Simulation summary

Formula & Space group & Method & Result \\
\hline
Ba$_4$Sr$_3$Au & P4/mmm & r2SCAN meta-GGA & ΔE$_{hull}$ 36 meV per atom; cohesive energy E$_c$ 2.32 eV per atom; D(E$_F$) 0.78 per eV per atom; band value of the electronic specific heat coefficient 14.80 mJ/(mol K²); crystallographic density D$_x$ 3.95 g/cc; formation enthalpy with spin-orbit coupling -0.199 eV per atom \\
ThPtH & P2$_1$/m & r2SCAN meta-GGA & ΔE$_{hull}$ 0.0 meV per atom; cohesive energy E$_c$ 5.65 eV per atom; D(E$_F$) 0.41 per eV per atom; band value of the electronic specific heat coefficient 2.88 mJ/(mol K²); crystallographic density D$_x$ 13.66 g/cc; formation enthalpy with spin-orbit coupling -0.986 eV per atom \\
Ba$_5$Pt$_2$Ge & I4/mcm & r2SCAN meta-GGA & ΔE$_{hull}$ 36 meV per atom; cohesive energy E$_c$ 3.88 eV per atom; D(E$_F$) 0.71 per eV per atom; band value of the electronic specific heat coefficient 13.44 mJ/(mol K²); crystallographic density D$_x$ 6.81 g/cc; formation enthalpy with spin-orbit coupling -0.676 eV per atom \\
Gd16Ir4In4O & F-43m & r2SCAN meta-GGA & ΔE$_{hull}$ 2 meV per atom; cohesive energy E$_c$ 5.02 eV per atom; D(E$_F$) 0.62 per eV per atom; band value of the electronic specific heat coefficient 36.8 mJ/(mol K²); crystallographic density D$_x$ 9.65 g/cc; formation enthalpy with spin-orbit coupling -0.806 eV per atom \\
SrCu2SeS & Cmcm & r2SCAN meta-GGA & ΔE$_{hull}$ 71 meV per atom; cohesive energy E$_c$ 4.03 eV per atom; D(E$_F$) 0.011 per eV per atom; band value of the electronic specific heat coefficient 0.15 mJ/(mol K²); crystallographic density D$_x$ 5.58 g/cc \\
LaZnIn$_2$ & Cmcm & r2SCAN meta-GGA & ΔE$_{hull}$ 28 meV per atom; cohesive energy E$_c$ 3.10 eV per atom; D(E$_F$) 0.33 per eV per atom; band value of the electronic specific heat coefficient 3.08 mJ/(mol K²); crystallographic density D$_x$ 7.22 g/cc \\
Y2NiTe & R3m & r²SCAN+rVV10 & ΔE$_{hull}$ 110 meV per atom; cohesive energy E$_c$ 4.91 eV per atom; D(E$_F$) 0.32 per eV per atom; band value of the electronic specific heat coefficient 3.00 mJ/(mol K²); crystallographic density D$_x$ 5.92 g/cc; formation enthalpy with spin-orbit coupling -0.885 eV per atom \\
ordered BaIn$_{0.5}$Ga$_{1.5}$ & Cm & r2SCAN meta-GGA & ΔE$_{hull}$ 43 meV per atom; cohesive energy E$_c$ 3.05 eV per atom; D(E$_F$) 0.16 per eV per atom; band value of the electronic specific heat coefficient 1.11 mJ/(mol K²); crystallographic density D$_x$ 6.01 g/cc \\